Simulation summary

Task: estimate the rVV10 result for Zn4Te3O (P-43m).
Answer: mean atomic volume 24.5 Å^3/atom

Q: What does r²SCAN give for Fe3Co3Ga2 (Pmmm)?
A: The DOS near E_F (about ±0.4 eV) is 0.508 states/eV per atom, the spin polarization near E_F is -35.55 % and the maximum site-projected spin moment is 2.959 Bohr magnetons.

Q: What does v2-sregTM give for MoNi (Pmma)?
A: The DOS near E_F (about ±0.2 eV) is 0.884 states/eV per atom and the Fermi-surface average of v_F is 3.250 10⁵ m/s.

Task: estimate the HSE06 result for a neutral Ru-site vacancy in RuIr7 (Fm-3m) (32-atom cell, Ir-rich) (remark: doubtful: it includes the strain energy of another functional's geometry).
Answer: formation enthalpy 1.60 eV

Task: estimate the r²SCAN result for KVTeO6 (P-31c).
Answer: electric field gradient V_zz at K -1.70 ×10²¹ V/m², quadrupole asymmetry parameter for potassium 0.00, K quadrupolar coupling constant C_Q (absolute value) 2.47 MHz, max. NQR freq. (K) 1.24 MHz, electric field gradient V_zz at V 0.197 ×10²¹ V/m² and quadrupole asymmetry parameter for vanadium 0.00

Q: What does r2SCAN+rVV10 shifted to the HSE06 gap give for mascagnite ((NH4)2SO4)?
A: The direct absorption onset at α = 1 μm⁻¹ is 8.54 eV, the theoretical absorption threshold measured from the band-gap energy is 1.39 eV, the direct absorption onset at α = 10 μm⁻¹ is 9.20 eV, the linear absorption coefficient (direct transitions, 589 nm) is 0.00 per μm and the ideal PCE at 0.5 μm absorber thickness (direct transitions only) is 0.0 %.

Q: What does r2SCAN with HSE06 band edges give for Ga on InAlP2(110) (remark: this method failed a lab check: a barrier's change between two contacts on one III–V crystal; this method failed a lab check: a barrier's change between two nitrides or other such compounds on Si or Ge)?
A: The φ_Bn is 1.21 eV and the φ_Bp is 1.02 eV.

Q: What does GFN1-xTB (tight binding) give for In3Al2P4N (R3m)?
A: The G_VRH is 21.28 GPa, the Young's modulus (Voigt–Reuss–Hill average) is 57.68 GPa, the elastic tensor component C11 is 89.01 GPa, the elastic tensor component C12 is 55.83 GPa, the elastic tensor component C13 is 45.90 GPa and the elastic tensor component C33 is 127.4 GPa.